Task: estimate the r²SCAN+rVV10 result for Sc₄GaN₅ (space group #12).
Answer: cell volume 219.0 Å³, number of formula units Z 2 and volume per atom 10.95 Å³

Task: estimate the r²SCAN result for NdGaC (space group #12).
Answer: cell volume 230.0 Å³ and number of atoms in the cell 12

Q: What does GGA-PBEsol give for Y4Sb3O (space group P4/nmm)?
A: The cell volume is 399.7 Å³, the number of atoms in the cell is 16 and the volume per atom is 24.98 Å³.

Q: What does LDA give for AlB2-type TiB2 (space group P6/mmm)?
A: The cell volume (3 atoms) is 24.51 Å³ and the volume per atom is 8.170 Å³.

Task: estimate the PET-OMat-S (machine-learned potential) result for hexagonal InGaO₃.
Answer: cell volume 120.1 Å³ and number of formula units Z 2

Task: estimate the r²SCAN result for Gd₄Mg₂Ni₂Ag (space group #65).
Answer: cell volume 878.8 Å³, number of formula units Z 4 and volume per atom 24.41 Å³

Q: What does r²SCAN give for Zr₂SnSb₂ (space group #127)?
A: The cell volume (Z = 2) is 240.5 Å³.

Task: estimate the GGA-PBEsol result for TaSi5C4Ge2 (space group P3m1).
Answer: cell volume 160.8 Å³ and number of atoms in the cell 12